{"compound": "Na4MgGe2Se6", "space_group": "C2", "method": "DFT-r2SCAN", "volume of the conventional unit cell [Å³]": 630.8, "number of formula units Z": 2, "volume per atom [Å³]": 24.26}
{"compound": "TiZrC2", "space_group": "R-3m", "method": "DFT-PBEsol", "conventional cell volume (hexagonal axes) [Å³]": 135.9, "number of atoms in the cell": 12}
{"compound": "GeBiGa3Te7", "space_group": "P3m1", "method": "r²SCAN+rVV10", "volume of the conventional unit cell (12 atoms) [Å³]": 343.9, "volume per atom [Å³]": 28.66}
{"compound": "Ag3(SO4)4", "space_group": "P-1", "method": "DFT-r2SCAN", "unit cell volume [Å³]": 327.1, "number of formula units Z": 1}
{"compound": "Ti8Pt8Si7As", "space_group": "F-43m", "method": "DFT-PBEsol", "cell volume [Å³]": 1604, "number of atoms in the cell": 96}
{"compound": "HgZnTe2", "space_group": "I-42d", "method": "Stillinger-Weber (force field)", "volume of the unit cell [Å³]": 494.8, "number of formula units Z": 4, "volume per atom [Å³]": 30.93}
{"compound": "MgIrAgIn", "space_group": "F-43m", "method": "DFT-r2SCAN", "unit cell volume [Å³]": 272.4, "number of formula units Z": 4, "volume per atom [Å³]": 17.03}
{"compound": "RbCeS2", "space_group": "R-3m", "method": "DFT-r2SCAN", "unit cell volume (hexagonal axes) [Å³]": 361.8, "number of formula units Z": 3, "volume per atom [Å³]": 30.15}
{"compound": "rhombohedral perovskite KNbO3", "method": "DFT-PBE", "cell volume V (hexagonal axes) [Å³]": 201.4, "number of formula units Z": 3}
{"compound": "MnTi3Te6", "space_group": "R-3", "method": "DFT-r2SCAN", "unit cell volume (hexagonal axes, Z = 3) [Å³]": 789.3}
{"compound": "La2ICl5", "space_group": "Pm", "method": "r²SCAN+rVV10", "unit cell volume [Å³]": 225.0, "number of atoms in the cell": 8}
{"compound": "Na5VO4(SO4)", "space_group": "P21", "method": "DFT-r2SCAN", "volume of the conventional unit cell (30 atoms) [Å³]": 443.7}
{"compound": "CaAu3Si2", "space_group": "P6/mmm", "method": "DFT-r2SCAN", "volume of the conventional unit cell (6 atoms) [Å³]": 115.0}
{"compound": "Ba2ZnSeO6", "space_group": "Fm-3m", "method": "DFT-r2SCAN", "volume of the conventional unit cell [Å³]": 507.9, "number of formula units Z": 4}
{"compound": "Sc6Ru3Au2", "space_group": "Immm", "method": "DFT-r2SCAN", "conventional cell volume [Å³]": 406.4, "number of formula units Z": 2}
{"compound": "SrV2O6", "space_group": "C2/m", "method": "DFT-PBEsol", "cell volume (18 atoms) [Å³]": 293.8, "volume per atom [Å³]": 16.32}
{"compound": "MnSn2", "space_group": "I4/mcm", "method": "CHGNet 0.3.0 (machine-learned potential)", "unit cell volume [Å³]": 237.9, "number of formula units Z": 4, "volume per atom [Å³]": 19.83}
{"compound": "Ta4AlSn", "space_group": "I422", "method": "DFT-r2SCAN", "unit cell volume [Å³]": 218.7, "number of atoms in the cell": 12, "volume per atom [Å³]": 18.22}
{"compound": "Sn2GeSi5", "space_group": "Amm2", "method": "DFT-PBEsol", "unit cell volume [Å³]": 377.0, "number of formula units Z": 2, "volume per atom [Å³]": 23.56}
{"compound": "SrCaZnAs2", "space_group": "Cmc21", "method": "r²SCAN+D4", "volume of the conventional unit cell (20 atoms) [Å³]": 495.9}
{"compound": "Ru3CuAl2", "space_group": "P-3m1", "method": "PET-OMat-S (machine-learned potential)", "volume of the unit cell [Å³]": 80.01, "number of formula units Z": 1}
{"compound": "BiRu3O9", "space_group": "P3c1", "method": "r²SCAN+rVV10", "cell volume V (Z = 2) [Å³]": 318.0}
{"compound": "GaSb", "method": "DFT-PBE", "unit cell volume (Z = 4) [Å³]": 239.0, "volume per atom [Å³]": 29.87}
{"compound": "MgCdHgTe3", "space_group": "C2221", "method": "PBEsol+D3(BJ)", "unit cell volume (24 atoms) [Å³]": 796.4}